At the rigid-ion Morse (force field) level, SrFe2ZrO6 (R32, No. 155) shows a cell volume (hexagonal axes) of 341.2 Å³ and a number of formula units Z of 3.
At the GFN1-xTB (tight binding) level, B4P2NSb (P3m1, No. 156) shows a cell volume (Z = 1) of 94.53 Å³ and a volume per atom of 11.82 Å³.
At the PBE+D3(BJ) level, Li3Ag (P63/mmc) shows a cell volume of 124.4 Å³ and a number of formula units Z of 2.
At the CHGNet 0.3.0 (machine-learned potential) level, BaTi4O9 (Pmmn) shows a cell volume (28 atoms) of 359.6 Å³.
At the r2SCAN meta-GGA level, Zr3O (Imma) shows a cell volume (Z = 4) of 288.0 Å³.
According to DFT (PBE), Fe2CoNi (R3m, No. 160) has a cell volume (hexagonal axes) of 136.7 Å³ and a number of atoms in the cell of 12.
At the DFT (PBE) level, Hf3Nb2Si3 (P6_3/mcm, No. 193) shows a cell volume of 281.6 Å³ and a number of formula units Z of 2.
At the DFT (PBEsol) level, CdCl2 (Pnnm, No. 58) shows a cell volume (6 atoms) of 146.4 Å³.
According to r2SCAN+rVV10, NaI (P6_3/mmc, No. 194) has a cell volume (Z = 2) of 159.8 Å³ and a volume per atom of 39.94 Å³.
According to DFT (PBEsol), CdAl2SeTe3 (P1, No. 1) has a cell volume (7 atoms) of 210.7 Å³.
At the DFT (PBEsol) level, Ti2Pt2SiGe (P-4m2) shows a cell volume of 101.6 Å³ and a number of formula units Z of 1.
At the r2SCAN meta-GGA level, TaW3C4 (P-6m2, No. 187) shows a cell volume (Z = 1) of 85.28 Å³.